First-principles data

Pr2CoC (Immm) | r²SCAN (remark: 4f moments left out) | magnetic moment: 0.00 μB per formula unit
Tb32MgPo31 (Pm-3m) | r2SCAN+rVV10 (remark: 4f moments left out) | net moment: 0.00 μB/formula unit
Co13Ir2 (P-1) | r²SCAN | net magnetic moment: 26.26 μB/formula unit
EuAg4Au (Cmmm) | GGA-PBEsol (remark: another spin order may be lower) | total magnetic moment: 7.10 μB/formula unit